Computed values

Nb4GaC2 (Cmcm)
functional: Meep, on r2SCAN
wire-grid PER at 365 nm: 36.1 dB
WGP transmittance at 365 nm: 64 %

Sc₃Ru₄Sn (Im-3m), gap: HSE06, wavelength: 365, period: 100, width: 30, height: 150
functional: Meep, on r2SCAN
wire-grid PER at 365 nm: 60.7 dB
WGP transmittance at 365 nm: 59 %